Simulation summary

formula	symmetry	functional	remark	highest optical phonon frequency at Γ [cm^-1]
Cu2GeSr	R-3m	MACE-MPA-0 (machine-learned potential)	without LO-TO splitting	199